Computed values

Crystal & Symmetry & Functional & Result \\
\hline
Ta-Mo compound Ta$_2$Mo$_5$ & I4/mmm & PBEsol & cell volume 222.7 Å³; number of formula units Z 2; volume per atom 15.91 Å³ \\
Zr$_2$NiSi (zirconium nickel silicide) & P2$_1$/m & r2SCAN & unit cell volume 139.8 Å³; number of atoms in the cell 8 \\
AsFI₂ & Cm & HSE06+D3(BJ) & cell volume V 248.1 Å³; number of formula units Z 2 \\
Fe-Ga-Al compound Fe$_5$Ga$_2$Al & I4/mmm & r2SCAN & conventional cell volume 201.3 Å³; number of formula units Z 2 \\
Rb2NaInI4 & P2/m & r2SCAN & volume of the conventional unit cell (8 atoms) 355.4 Å³ \\
Sr4HfTiZr2O12 & P4/m & PBEsol & conventional cell volume 263.6 Å³; number of formula units Z 1 \\
Sr$_2$SeBr$_2$ & C2/m & optB88-vdW & unit cell volume (Z = 2) 340.2 Å³ \\
Pb$_2$UO$_5$ (lead uranium oxide) & C2/c & r2SCAN+rVV10 & unit cell volume (Z = 4) 522.6 Å³; volume per atom 16.33 Å³ \\
InScO$_3$ (indium scandium oxide) & P3m1 & PBEsol & cell volume V 58.09 Å³; number of atoms in the cell 5 \\
Ta$_3$Sn$_2$C$_2$ (tantalum tin carbide) & R$\bar{3}$m & r2SCAN & volume of the unit cell (hexagonal axes) 356.2 Å³; number of formula units Z 3 \\
SnPt2S2Te4 & C2/m & r2SCAN+rVV10 & cell volume V 452.7 Å³; number of formula units Z 2 \\
Mg$_3$CdO$_4$ (magnesium cadmium oxide) & Cm & PBEsol & unit cell volume 391.8 Å³; number of formula units Z 4 \\